DFT results

r²SCAN+U predicts that monoclinic Cr<sub>2</sub>SrF<sub>6</sub> in C2/m has a modulus of elasticity in shear of 17.1 GPa, a tensile modulus of 46.6 GPa, a Poisson ratio of 0.36, a mass density of 3.67 g cm⁻³, a hydrostatic bulk modulus of 53.1 GPa and an A<sub>U</sub> of 3.3.
r²SCAN+rVV10 with HSE06 band edges predicts that a Co<sub>Ca</sub> center in monoclinic Bi<sub>2</sub>Ca<sub>6</sub>AsP in P2<sub>1</sub>/c (site multiplicity 4, Wyckoff letter e, coordinates 0.14 0.04 0.25) has a charge-state transition level (2+/1+) referenced to the VBM of 0.06 eV, a charge-state transition level (2+/1+) under the CBM of 1.31 eV, a charge-state transition level (1+/0) referenced to the VBM of 0.24 eV, a charge-state transition level (1+/0) under the CBM of 1.13 eV, a charge-state transition level (0/1-) referenced to the VBM of 1.04 eV and a charge-state transition level (0/1-) under the CBM of 0.33 eV.
r²SCAN gives Mg2Ag5Ga4 in Immm a spectral width of the indefinite-permittivity range of 0.00 eV and an average interband contribution to Im(ε) in the 800–2500 nm range of 49.
r²SCAN+rVV10 gives AuSn4Se2S in P2/m a stiffness matrix element C<sub>44</sub> of 37.3 GPa, a stiffness matrix element C<sub>55</sub> of 38.0 GPa, a stiffness matrix element C<sub>66</sub> of 24.8 GPa, a stiffness matrix element C<sub>15</sub> of -17.4 GPa, a stiffness matrix element C<sub>25</sub> of 24.0 GPa and a stiffness matrix element C<sub>35</sub> of -0.7 GPa.
HSE predicts that MnScWO6 in P42nm has a theoretical band gap of 2.79 eV.
LC-ωPBE predicts that monoclinic Al<sub>4</sub>BNPAs<sub>3</sub> in Cm has a theoretical smallest direct gap of 4.977 eV.
r²SCAN+D3(BJ)-ATM predicts that tetragonal Cu<sub>2</sub>Sc<sub>2</sub>Ba<sub>3</sub>O<sub>5</sub>S<sub>2</sub> in I4/mmm (-2.25% [001] uniaxial strain) has a frequency of the lowest Γ-point optical mode (negative values denote imaginary frequencies) of 45.94 cm-1, a mean clamped-ion dielectric constant of 5.397 and a n<sub>∞</sub> (orientational average) of 2.323.
r²SCAN predicts that CaScAu4Ga2 in R-3m has an absolute value of eQV_zz/h at the scandium nucleus of 0.862 MHz, a highest Sc NQR frequency of 0.185 MHz, a main component V<sub>zz</sub> of the EFG tensor at Ga of 5.32 ×10²¹ V/m², a Ga-site field-gradient asymmetry parameter of 0.00, an absolute value of eQV_zz/h at the gallium nucleus of 22.0 MHz and a highest Ga NQR frequency of 11.0 MHz.
r²SCAN gives tetragonal Zr<sub>4</sub>O<sub>5</sub>N<sub>2</sub> in I4cm an ordinary refractive index of 2.445 and a n<sub>c</sub> of 2.443.
r²SCAN+rVV10 with HSE06 band edges predicts that a L12 NbIr<sub>3</sub> (111) contact on orthorhombic Si<sub>2</sub>N<sub>2</sub>O (100) (remark: this method failed a lab check: a barrier's change between two metals on one substrate) has an n-type barrier height of 4.39 eV and a p-type barrier height of 2.26 eV.
r²SCAN gives monoclinic IrInO<sub>4</sub> in P2<sub>1</sub>/c a K/G of 2.42, a speed of longitudinal sound waves of 6.04 km/s, a transverse sound velocity of 3.12 km/s, an average acoustic velocity of 3.49 km/s, a Debye temperature of 457 K and a κ<sub>L</sub>,min of 1.3 W/m-K.
HSE predicts that a V<sub>Zn</sub> center in trigonal ordered Mg<sub>0.5</sub>Zn<sub>0.5</sub>Se in P3m1 (remark: further charges may be stable) has a charge-state transition level (2+/0) referenced to the VBM of 0.73 eV, a charge-state transition level (2+/0) under the CBM of 2.05 eV, a charge-state transition level (0/2-) referenced to the VBM of 1.12 eV and a charge-state transition level (0/2-) under the CBM of 1.65 eV.